- DyRuSi3 (I4mm): MACE-MPA-0 (machine-learned potential) cell volume (10 atoms) 173.3 Å³, volume per atom 17.33 Å³
- pyrite-type MgTe2 (Pa-3, No. 205): BLYP cell volume (12 atoms) 384.7 Å³
- ZnCuMg6 (I4/mmm, No. 139): mBEEF cell volume (16 atoms) 310.4 Å³, volume per atom 19.40 Å³
- Ge2MoN4 (Imma, No. 74): r2SCAN cell volume (28 atoms) 295.1 Å³
- Li2BeS2 (Ibam): PBEsol cell volume 287.3 Å³, number of formula units Z 4, volume per atom 14.36 Å³
- Ti6InSn (P-6m2): PBEsol cell volume (Z = 1) 139.1 Å³
- TiZrPb2O6 (Amm2, No. 38): r2SCAN cell volume 276.2 Å³, number of atoms in the cell 20
- ZnMg4O5 (P-1, No. 2): r2SCAN cell volume 187.6 Å³, number of formula units Z 2, volume per atom 9.380 Å³